- hexagonal La₂NiP₂ (space group P6₃/mmc, no. 194): r2SCAN worst-axis ρ_0λ 93.0 ×10⁻¹⁶ Ω m²